Simulation summary

We ran r2SCAN-L on La1 P2 Ta1 [R-3m] and found that its cell volume V (hexagonal axes, Z = 3) is 246.5 Å³. When spinel ZnMn2O4 is calculated with HSE, the cell volume V (28 atoms) is 302.7 Å³ and the volume per atom is 10.81 Å³. We ran WC on Au2 F1 O3 [R-3m] and found that its cell volume V (hexagonal axes, 36 atoms) is 570.9 Å³. We ran GGA-PBEsol on wolframite-type NiMoO4 [P2/c] and found that its cell volume V (Z = 2) is 122.9 Å³.